{"formula": "MgLa2Y", "sg": "I-4m2", "xc": "HSE06", "lowest Γ-point phonon frequency excluding acoustic modes (imaginary reported as negative) [cm-1]": 31.79}